ScNi5 (P6/mmm) by r2SCAN, with the LDA for the positron → positron bulk lifetime τb 119.3 ps